Calculated properties

Formula & Symmetry & Method & Calculated energy band gap [eV] \\
\hline
Mg$_2$PtAg & Fm$\bar{3}$m & r2SCAN+rVV10 & 0.00 \\
pyrochlore Y2Ge2O7 & Fd-3m & hybrid DFT (HSE06) & 5.19 \\